Within r2SCAN+DMFT at 600 K with no U on the anions, paramagnetic, at long wavelengths, TiTaO4 (space group P21/c) (double counting: following, bands: r2scan, kelvin: 600, wavelength: 5000) is found to have a long-wave refractive index by DMFT of 2.55.
Fe$_{2}$O$_{2}$(TeO$_{3}$) (space group P2$_{1}$/c, #14) was studied in PBEsol+DMFT at 600 K with no U on the anions, paramagnetic, at long wavelengths, where its long-wave refractive index by DMFT equals 2.14.